Calculated properties

compound, space group, theory, result
Ta₂NbRe, "Fm-3m, cubic", TPSS, cell volume V 270.6 Å³; number of atoms in the cell 16
Ba4Hf3ZrS12, P-1, r2SCAN meta-GGA, unit-cell volume 493.6 Å³; number of formula units Z 1; volume per atom 24.68 Å³
NiAl, "P2₁3, cubic", DFT-LDA, volume of the unit cell (Z = 4) 93.37 Å³
LaCo2SiAs, I4mm, PET-OMat-S (machine-learned potential), cell volume V 166.6 Å³; number of atoms in the cell 10
NiCo6Ag, P4/mmm, MACE-MPA-0 (machine-learned potential), cell volume (Z = 1) 94.70 Å³
CaSO₄, "F-43m, cubic", DFT (PBE), cell volume V 619.6 Å³; number of atoms in the cell 24; volume per atom 25.82 Å³
Sn₄PbS₃Te₂, "R3m, rhombohedral", PET-OMat-S (machine-learned potential), unit-cell volume (hexagonal axes) 850.5 Å³; number of formula units Z 3; volume per atom 28.35 Å³
CrCo₂, "Immm, orthorhombic", PET-OMat-S (machine-learned potential), unit cell volume (6 atoms) 64.04 Å³
stannite-type CuZn₂GaSe₄, -, r2SCAN meta-GGA, unit-cell volume 356.2 Å³; number of formula units Z 2
Ir₃Si₂, "P-6m2, hexagonal", r2SCAN meta-GGA, cell volume 74.95 Å³; number of formula units Z 1
GeO₂, "C2, monoclinic", rigid-ion Morse (force field), volume of the conventional unit cell 536.9 Å³; number of atoms in the cell 24; volume per atom 22.37 Å³
LaCl₂Br, "R-3m, rhombohedral", rVV10, "unit cell volume (hexagonal axes, Z = 6) 669.8 Å³"
Ti3Cu2, I4/mmm, EAM (force field), cell volume V (10 atoms) 154.4 Å³; volume per atom 15.44 Å³
Ga₂Ge, "P2/m, monoclinic", r2SCAN meta-GGA, cell volume 499.0 Å³; number of atoms in the cell 24
CrF3, R-3c, DFT (PBEsol), unit cell volume (hexagonal axes) 277.5 Å³; number of formula units Z 6
ordered Sr₀.₅Ca₀.₅O, "P4/mmm, tetragonal", DFT (PBEsol), volume of the conventional unit cell (4 atoms) 61.15 Å³; volume per atom 15.29 Å³